- Ca2Ag2Al3 in C2/m: r2SCAN ΔEf -0.29 eV/atom
- cubic Pd3Al7 in Im-3m, No. 229: r2SCAN ΔEf -0.55 eV/atom